Calculated properties

Task: estimate the r2SCAN meta-GGA result for triclinic B1 Na1 O5 Te1 in #2.
Answer: unit cell volume (Z = 2) 161.8 Å³ and volume per atom 10.11 Å³

Q: What does ωB97X give for tetragonal Li2 O1 in #136?
A: The unit-cell volume (6 atoms) is 57.01 Å³ and the volume per atom is 9.502 Å³.

Task: estimate the r2SCAN+rVV10 result for hexagonal Cs3 Ga1 In4 Pd3 in #187.
Answer: unit-cell volume 452.6 Å³ and number of formula units Z 1

Task: estimate the r2SCAN+rVV10 result for cubic La3 Sb1 Te3 in #198.
Answer: volume of the unit cell (28 atoms) 901.3 Å³ and volume per atom 32.19 Å³

Q: What does DFT (PBEsol) give for orthorhombic As1 Ge1 P1 Zn1 in #24?
A: The unit cell volume (Z = 4) is 335.6 Å³.

Q: What does PET-OMat-S (machine-learned potential) give for Na4Co7O16 in P21?
A: The conventional cell volume is 605.3 Å³ and the number of formula units Z is 2.

Task: estimate the MACE-MPA-0 (machine-learned potential) result for Ag4SrCS in P-6m2.
Answer: volume of the conventional unit cell 151.0 Å³ and number of formula units Z 1

Q: What does DFT (PBE) give for In4As3P in P-43m?
A: The unit cell volume is 230.7 Å³ and the number of formula units Z is 1.

Task: estimate the PET-MAD-S 1.6 (machine-learned potential) result for cubic Ge1 Ir1 La1 in #198.
Answer: unit-cell volume (12 atoms) 276.0 Å³ and volume per atom 23.00 Å³

Q: What does DFT (PBE) give for rhombohedral Nb1 Ru1 in #166?
A: The cell volume (hexagonal axes, 6 atoms) is 96.58 Å³ and the volume per atom is 16.10 Å³.

Task: estimate the PET-OMat-S (machine-learned potential) result for chalcopyrite CdSnAs2 in #122.
Answer: unit cell volume 473.4 Å³ and number of formula units Z 4

Q: What does DFT (PBEsol) give for monoclinic ordered Ga0.25Al0.75P0.25Sb0.75 in #6?
A: The conventional cell volume is 213.3 Å³, the number of atoms in the cell is 8 and the volume per atom is 26.66 Å³.